r2SCAN+rVV10 and r2SCAN run on Ge7F16 (space group Cc) finished: α_e = 9.20, Fröhlich coupling constant α for holes = 15.0, mean polar LO phonon energy = 40 meV
r²SCAN run on Sc4Rh7Sb6 (space group Im-3m, no. 229) finished: occupation n_5p per Sb atom = 3.5, mean energy of the filled antimony 5p states measured from the Fermi level = -4.44 eV
r²SCAN run on Y4PdSe2S (space group P2/m, no. 10) finished: Re ε_r at 633 nm wavelength = 1.3, imaginary part of the relative permittivity at 633 nm = 7.3
PET-OMAD-S (machine-learned potential) run on YBiO2S (space group P3m1, no. 156), cell parameters taken from LaBiO2S (remark: without LO-TO splitting) finished: highest-frequency Γ mode without LO–TO splitting = 403 cm^-1
r²SCAN run on Sc3NiPt2In3 (space group P-62m, no. 189) finished: elastic constant C11 = 188 GPa, elastic constant C12 = 93.4 GPa, elastic constant C13 = 97.6 GPa, elastic constant C33 = 127 GPa, elastic constant C44 = 60.6 GPa
r2SCAN+rVV10 run on Rb2NbCl6 (space group Fm-3m, no. 225) finished: E_hull = 0.0 meV/atom, crystal binding energy relative to isolated atoms = 3.82 eV per atom, volumetric mass density = 3.21 g/cm³
r2SCAN+U+rVV10 shifted to the HSE06 gap run on CsLiMnCl4 (space group P21/m) finished: refractive index n_b at 589 nm = 1.68, principal refractive index at 589 nm (axis inclined 18° to c) = 1.68, refractive index at 589 nm for light polarized at 33° to a = 1.71
r2SCAN with HSE06 band edges run on Bi on top of InP(001) (remark: this method failed a lab check: a barrier's change between two contacts on one III–V crystal; this method failed a lab check: a barrier's change between two nitrides or other such compounds on Si or Ge) finished: E_c − E_F at the interface = 0.44 eV, E_F − E_v at the interface = 0.90 eV
r2SCAN+SOC run on ScOsGe(10-10) (space group P-62m, no. 189), 12.0 Å thick film finished: density of states N(E) averaged over approximately E_F ± 0.2 eV = 0.419 states/eV per atom
GGA-PBEsol run on NbRuCu (space group I4mm) finished: lowest q = 0 optical phonon frequency ν_opt (minus sign if imaginary) = 169.4 cm^-1
r²SCAN run on Sc2SSe2 (space group C2/m, no. 12) finished: volume per atom = 23.1 A^3/atom
r²SCAN run on Y2IrAuIn4 (space group Amm2, no. 38) finished: Re ε_r at 633 nm wavelength = -0.13, imaginary part of the relative permittivity at 633 nm = 23
r2SCAN+rVV10 run on Ba2InGaSe5 (space group Cmc21) finished: In-site V_zz = 3.53 ×10²¹ V/m², asymmetry parameter of the electric field gradient at In = 0.11, In NQCC (absolute value) = 65.9 MHz, maximum indium nuclear quadrupole resonance (NQR) frequency = 11.0 MHz, Ga-site V_zz = -3.36 ×10²¹ V/m², asymmetry parameter of the electric field gradient at Ga = 0.72
MACE-MPA-0 (machine-learned potential) run on Y3PdZn2 (space group P4/mmm, no. 123) finished: lowest q = 0 optical phonon frequency ν_opt (minus sign if imaginary) = 61.32 cm^-1
HSE06 run on gallium antimonate (space group Cmmm, no. 65), temperature: 300 finished: highest principal lattice thermal conductivity at room temperature from the Peierls–Boltzmann equation with the HSE06 hybrid functional = 44.54 W/(m·K), Tr(κ_L)/3 of the isotope-pure crystal at room temperature from the phonon Boltzmann equation with HSE06 = 33.57 W/(m·K), fractional four-phonon scattering rate Γ_4/Γ_tot of heat-carrying phonons at room temperature from the HSE06 Boltzmann transport equation (BTE) = 5.0 %, Λ at κ_cum/κ_L = 0.5 (HSE06 phonon BTE, 300 K) = 63.8 nm, lattice thermal conductivity along the a axis at room temperature from the Boltzmann transport equation with HSE06 = 37.13 W/(m·K), κ_L along b at room temperature (BTE, HSE06) = 17.82 W/(m·K)
r²SCAN run on PdPtAgAu (space group R3m, no. 160) finished: C_abs/V of a small sphere in water (400–700 nm) = 20 μm²/μm³, C_abs/V of a small sphere in water (700–1350 nm) = 3.4 μm²/μm³
TPSS run on Zr4Co7Ge6 (space group Im-3m, no. 229) finished: density of states N(E) averaged over approximately E_F ± 0.4 eV = 0.566 states/eV per atom
r2SCAN+U+rVV10 run on Tl2CuMnBr5 (space group Cmc21, no. 36) finished: enthalpy of formation = -0.91 eV per atom
HSE06 run on Mg2Y3Ag (space group P4/mmm) finished: lowest q = 0 optical phonon frequency ν_opt (minus sign if imaginary) = 73.47 cm^-1
r²SCAN run on Sc4GeTe3 (space group Cmmm, no. 65) finished: zero-point lattice expansion ΔV/V = 0.45 % of volume, volume V at room temperature = 24.79 A^3/atom, mass density at room temperature = 5.32 g/cm³, static-lattice bulk modulus = 68 GPa, B(0 K) = 67 GPa, B(300 K) = 65 GPa
r2SCAN+rVV10 run on NbSn4S8Se2 (space group P3m1) finished: lattice constant a = 3.638 Å, cell parameter along the c axis = 29.99 Å, volumetric mass density = 4.745 g/cm³, average distance from each atom to its closest neighbor = 2.571 Å
PBEsol+DMFT run on CoTi2S4 (space group C2/m), at 4 GPa finished: calculated E_gap = 0.00 eV
Boltzmann equation in r2SCAN, with Si's mass set to 72.6 run on zircon-type thorium orthosilicate, temperature: 300, mass of: Si, mass: 72.6 finished: Tr(κ_ph)/3 at room temperature from the phonon Boltzmann equation at the r2SCAN level, with one atomic species assigned a different mass = 14.56 W/(m·K), maximum directional κ_L at room temperature from the r2SCAN phonon Boltzmann transport equation with one element's mass modified = 17.04 W/(m·K), κ_lat along the lowest-conductivity axis (T = 300 K, BTE, r²SCAN, mass of one atomic species changed) = 13.32 W/(m·K), κ_L,max/κ_L,min at room temperature (r²SCAN, BTE, mass of one element modified) = 1.28, r2SCAN BTE isotope-pure κ_ph at room temperature, averaged over directions, with one element assigned a different mass = 14.59 W/(m·K), r²SCAN BTE mode-averaged phonon linewidth normalized by frequency at room temperature with mass substitution on one element = 1.00 %
r²SCAN run on SrAl2(PO4)2F2 (space group P212121, no. 19) finished: pressure coefficient of the band gap dE_g/dP = 52.5 meV/GPa, calculated ∂E_g/∂(ln V) = -6.07 eV, calculated volume deformation potential of the minimum direct band gap = -6.19 eV, bulk modulus −V(∂P/∂V) = 116 GPa